Computed values

AlInP2(100) [zincblende (110)] grown on Ca2SnO4(101) | r2SCAN+rVV10 | work of separation: 1.35 J m⁻² | shortest distance across the interface: 1.74 Å | interfacial dipole: 1.94 eV
α-Mo3Bi2O12, O-site Cl (Cl(O)), site 4e at 0.38 0.21 0.43 | r2SCAN with HSE06 band edges (remark: further charges may be stable) | (0/+1) level relative to the valence band maximum: 2.86 eV | (0/+1) level's depth below the conduction band minimum: 0.83 eV
MoNb4N5 in Amm2 | DFT (PBEsol) | atomic volume: 10 Å³/atom
Mo3WSe2S6 in P3m1 | r2SCAN+rVV10 | convex hull distance ΔE_hull: 10 meV per atom | atomization energy per atom: 5.09 eV atom⁻¹ | crystallographic density Dx: 6.09 g cm⁻³ | formation enthalpy with spin-orbit coupling: -0.896 eV atom⁻¹
CuP2Se in Pbca | r2SCAN+rVV10 | convex hull distance ΔE_hull: 0.0 meV per atom | atomization energy per atom: 3.65 eV atom⁻¹ | crystallographic density Dx: 4.49 g cm⁻³
Sr2Sn(001) grown on Si(100) | r2SCAN+rVV10 | work of separation: 1.58 J m⁻² | shortest distance across the interface: 2.70 Å | interfacial dipole: -1.98 eV
KPb2LaCl8 in Pmmm | r2SCAN shifted to the HSE06 gap with spin–orbit coupling | direct absorption edge (α = 1 μm⁻¹): 4.39 eV | theoretical absorption threshold measured from the band-gap energy: 0.54 eV | direct absorption edge (α = 10 μm⁻¹): 4.53 eV | optical absorption coefficient for vertical transitions at a wavelength of 589 nm: 0.00 per μm | maximum theoretical PV efficiency for a 0.5-micrometer-thick absorber (direct absorption only): 0.0 %
NpInNa2S4 in P2/m | r2SCAN meta-GGA | NN In–S separation: 2.69 Å | NN Np–S separation: 2.79 Å | NN Na–S separation: 2.86 Å